| Compound | Space group | Theory | Result |
|---|---|---|---|
| MgZrSb | I4/mmm, no. 139 | r²SCAN | shear modulus of elasticity 38.8 GPa; modulus of elasticity 98.6 GPa; Poisson coefficient 0.27; theoretical density 5.59 g/cm3; modulus of hydrostatic compression 70.8 GPa; universal elastic anisotropy index 0.40 |
| SrNi4Zn8 | I4/mmm | r²SCAN | shear modulus of elasticity 37.3 GPa; modulus of elasticity 100 GPa; Poisson coefficient 0.34; theoretical density 7.58 g/cm3; modulus of hydrostatic compression 107 GPa; universal elastic anisotropy index 1.7 |
| Zr4Pt2N | Fd-3m | r²SCAN | shear modulus of elasticity 77.6 GPa; modulus of elasticity 204 GPa; Poisson coefficient 0.31; theoretical density 10.4 g/cm3; modulus of hydrostatic compression 183 GPa; universal elastic anisotropy index 0.26 |
| CaLa$_{2}$GaN | P4/mmm, no. 123 | r2SCAN+rVV10 | shear modulus of elasticity 46.3 GPa; modulus of elasticity 113 GPa; Poisson coefficient 0.22; theoretical density 5.40 g/cm3; modulus of hydrostatic compression 68.3 GPa; universal elastic anisotropy index 0.05 |
| La$_{6}$RuRh$_{2}$Pt | R3, no. 146 | r²SCAN | shear modulus of elasticity 17.0 GPa; modulus of elasticity 45.6 GPa; Poisson coefficient 0.35; theoretical density 7.45 g/cm3; modulus of hydrostatic compression 49.4 GPa; universal elastic anisotropy index 0.17 |
| Y$_{4}$GeN$_{3}$ | P6$_{3}$/mmc, no. 194 | r²SCAN | shear modulus of elasticity 91 GPa; modulus of elasticity 223 GPa |
| NaAu(IO$_{3}$)$_{4}$ | P1, no. 1 | r²SCAN | shear modulus of elasticity 15.0 GPa; modulus of elasticity 36.8 GPa; Poisson coefficient 0.23; theoretical density 5.40 g/cm3; modulus of hydrostatic compression 20.9 GPa; universal elastic anisotropy index 1.4 |
| Mg$_{3}$NiV$_{4}$P$_{16}$O$_{48}$ | P2, no. 3 | r2SCAN+U | shear modulus of elasticity 45 GPa; modulus of elasticity 112 GPa |
| SrCaGa4O8 | Imm2 | r²SCAN | shear modulus of elasticity 42.4 GPa; modulus of elasticity 110 GPa; Poisson coefficient 0.30; theoretical density 4.70 g/cm3; modulus of hydrostatic compression 91.8 GPa; universal elastic anisotropy index 0.14 |
| Cr$_{8}$Fe | I4/mmm, no. 139 | r²SCAN | shear modulus of elasticity 122 GPa; modulus of elasticity 272 GPa; Poisson coefficient 0.11; theoretical density 6.87 g/cm3; modulus of hydrostatic compression 117 GPa; universal elastic anisotropy index 0.05 |
| Fe$_{3}$B$_{4}$ | Immm, no. 71 | r²SCAN | shear modulus of elasticity 162 GPa; modulus of elasticity 404 GPa |
| FeVSbO$_{6}$ | P4$_{2}$nm, no. 102 | r2SCAN+U | shear modulus of elasticity 114 GPa; modulus of elasticity 293 GPa; Poisson coefficient 0.28; theoretical density 5.63 g/cm3; modulus of hydrostatic compression 224 GPa; universal elastic anisotropy index 1.1 |